DFT results

compound & system & functional & remark & migration energy Em for 3D transport [eV] \\
\hline
wurtzite aluminium nitride & Cl interstitial migration, +1 charge state & RPA+ on HSE06's orbitals & this method missed its lab check & 1.57 \\